Computed values

1. ClCs$_4$HTe (space group No. 107): r²SCAN+rVV10 shifted to the HSE06 gap RI at 589 nm (polarization ⊥ c) 1.93, RI at 589 nm (along c) 1.94